crystal; space group; functional; result
La3Si6N11; P4bm, no. 100; r2SCAN meta-GGA; "density-of-states mass of the electrons 5.80 mₑ; electron mass in the lightest direction 1.79 mₑ; electron mass in the heaviest direction 30.96 mₑ; electrons' distance to the next band at their edge 0.04 eV; density-of-states mass of the holes 1.60 mₑ; hole mass in the lightest direction 1.21 mₑ"
NbVC; P3m1; PET-OMAD-S (machine-learned potential); "shear modulus (Hill average) 70.58 GPa; Young's modulus (Hill average) 189.8 GPa; elastic constant C11 382.1 GPa; elastic constant C12 113.3 GPa; elastic constant C13 122.8 GPa; elastic constant C33 355.1 GPa"